Formula, Space group, Case, Functional, Remark, Result
CaZnGe, P-6m2, -, DFT-PBEsol, -, density of states N(E) averaged over approximately E_F ± 0.2 eV 0.271 states/eV per atom; Voigt–Reuss–Hill shear modulus 40.21 GPa; Young's modulus (Voigt–Reuss–Hill average) 97.18 GPa; elastic stiffness coefficient c11 151.5 GPa; elastic stiffness coefficient c12 35.91 GPa; elastic stiffness coefficient c13 26.89 GPa
Mg2Pb3S3Se2, R-3m, under biaxial strain of +1% in the (10-10) plane, MACE-MPA-0 (machine-learned potential), -, mean atomic volume 25 Å3/atom
TbVB4, Pbam, -, DFT-r2SCAN, -, reflectivity for light of wavelength 450 nm 45 %; reflectivity for light of wavelength 550 nm 46 %; reflectivity for light of wavelength 633 nm 47 %; reflectivity for light of wavelength 650 nm 48 %
BaSrMgSi2O7, P2_1, "point defect Li(Sr), at the allowed chemical potentials that minimize its formation energy", r2SCAN with HSE06 band edges, further charges may be stable, formation energy with the Fermi level at midgap 0.77 eV